Simulation summary

Formula	Theory	Remark	Result
fcc Cu(100) grown on cubic CoAl2O4(100)	r2SCAN+rVV10	this method failed a lab check: work of separation	work of separation (WoS) 1.61 J/m²
cubic TaN(100) grown on tetragonal V3B2(110)	r2SCAN+rVV10	-	work of separation (WoS) 4.18 J/m²; shortest film–substrate distance 2.17 angstrom; contact potential difference -1.90 eV
tetragonal BaSrTi2O6(100) [perovskite (110)] grown on orthorhombic Bi2SiO5(110)	r2SCAN+rVV10	-	work of separation (WoS) 1.15 J/m²; shortest film–substrate distance 2.10 angstrom; potential step due to the interface dipole 0.45 eV
Fm-3m Cs2ZrCl6(110) on Pn-3m Cu2O(110)	r2SCAN+rVV10	-	work of separation (WoS) 0.384 J/m²; shortest film–substrate distance 2.15 angstrom; potential step due to the interface dipole -0.469 eV
cubic BaNbO3(111) grown on rhombohedral AlF3(0001), fit 4	r2SCAN+rVV10	this method failed a lab check: work of separation	work of separation (WoS) 2.33 J/m²
bct In(101) grown on hexagonal LiPd(0001)	r2SCAN+rVV10	-	work of separation (WoS) 2.26 J/m²; shortest film–substrate distance 2.61 angstrom; contact potential difference -1.29 eV
cubic ZrMo2(111) grown on hexagonal Ru(10-11), fit 2	r2SCAN+rVV10	-	work of separation (WoS) 5.99 J/m²; shortest film–substrate distance 2.47 angstrom; contact potential difference -0.428 eV
tetragonal CdAs2(100) grown on tetragonal SrS2(100)	r2SCAN+rVV10	-	work of separation (WoS) 0.79 J/m²; shortest film–substrate distance 2.24 angstrom; potential step due to the interface dipole 0.25 eV